CuAu-ordered CuInS2 in P-4m2, #115 | PBE | unit-cell volume (4 atoms) 87.36 Å³ | volume per atom 21.84 Å³